Compound; Space group; Case; Functional; Remark; Electronic heat capacity coefficient γ [mJ/(mol K²)]; experimental value
MgHfFe4; F-43m; -; PBEsol+DMFT; -; 99.12; -
Ti4CrN4; I4/m; (001)-plane biaxial strain: +2.4%; PBEsol+DMFT; -; 40.509; -
Co3Ga; I4/mmm; -; PBEsol+DMFT; -; 66.88; -
HfMoSi2C4; P3m1; -; PBEsol+DMFT; -; 6.736; -
PtPd2Au; P4/mmm; -; PBEsol+DMFT; -; 15.476; -
DyCoAl2; Cmcm; -; PBEsol+DMFT; -; 6.632; -
Ba2Co2Zn; R-3m; -; PBEsol+DMFT; -; 42.255; -
Co2Ag3Ni3; Amm2; -; PBEsol+DMFT; -; 137.76; -
MoO2 (molybdenum dioxide); Pa-3; fixed RuO2 cell; PBEsol+DMFT; -; 36.99; -
FePdS2; P-6m2; fixed VPdS2 cell; PBEsol+DMFT; -; 22.120; -
VInGa3; R-3m; -; PBEsol+DMFT; -; 14.215; -
TaNb2N3; P4/mmm; -; PBEsol+DMFT; -; 12.102; -
MgTaRuAu; F-43m; -; PBEsol+DMFT; -; 8.804; -
TiB2 (titanium diboride); R-3m; -; PBEsol+DMFT; -; 2.751; TiB2 (phase not stated): Sommerfeld coefficient = 1.401 mJ/(mol K²) (traces of a second phase)
VTe2 (vanadium ditelluride); P6_3mc; -; PBEsol+DMFT; -; 17.247; -
Ta5Nb3; P4/mmm; -; PBEsol+DMFT; -; 29.448; -
RuAl; P2/m; -; PBEsol+DMFT; -; 4.710; -
Co2Mn3; C2/m; -; PBEsol+DMFT; not the ground state; 32.660; -
(110) NiAu2 surface; I4/mmm; 4.0 Å slab; PBEsol+DMFT; -; 40.38; -
Ti4NbMoNi2; P4/mmm; -; PBEsol+DMFT; -; 23.936; -
ScIrCoGe; F-43m; under 10 GPa pressure; PBEsol+DMFT; -; 27.736; -
Co3CuSn4; P3m1; -; PBEsol+DMFT; -; 109.68; -
NbRh; Cmmm; -; PBEsol+DMFT; -; 5.142; -
VTaSi; I4/mmm; -; PBEsol+DMFT; -; 9.096; -